Within r²SCAN, La$_3$Ni$_2$Ge$_4$ (lanthanum nickel germanide) [C2/m, monoclinic] is found to have a states at the Fermi level per eV per atom of its element (La 5d) of 0.59, a states at the Fermi level per eV per atom of its element (La 4f) of 0.062, a states at the Fermi level per eV per atom of its element (Ni 3d) of 0.70, a states at the Fermi level per eV per atom of its element (Ge 4s) of 0.017 and a states at the Fermi level per eV per atom of its element (Ge 4p) of 0.36.